First-principles data

P213 OsSi(100) on Fddd RuAl2(111) | r2SCAN+rVV10 with HSE06 band edges | valence band step from RuAl₂ to OsSi -0.49 eV | conduction band step from RuAl₂ to OsSi -0.29 eV
CuAlTe₂(110) [I4̄2d]/CuGaTe₂(110) [I4̄2d] | r2SCAN+rVV10 with HSE06 band edges | valence band step from CuGaTe₂ to CuAlTe₂ -0.29 eV